First-principles data

Mn$_{4}$FeTe$_{5}$ (R-3m) | r²SCAN | net moment per formula unit 4.0 μB
Mo$_{8}$Re$_{4}$PdSb$_{2}$ (I4/mmm) | r²SCAN | net moment per formula unit 0.00 μB
TlSr12Cu11Sc12Se36 (Imm2) | r²SCAN | net moment per formula unit 0.00 μB
Hf$_{3}$Ti$_{3}$In$_{2}$B (P-62m) | PBEsol | net moment per formula unit 0.00 μB